First-principles data

[PET-OMat-S (machine-learned potential)] Li2FeAlO4 [#31]: unit-cell volume (16 atoms) = 173.1 Å³